r2SCAN+U+rVV10 gives Mn(SO4)2 (space group C2/m, #12) (300 K) a cubic forces at classical thermal displacements percent of harmonic of 14. r2SCAN meta-GGA gives the (100) facet of TmCoSn (space group Pnma, #62) (Tm-terminated, with Co beneath) a surface energy of 1.5 J/m2.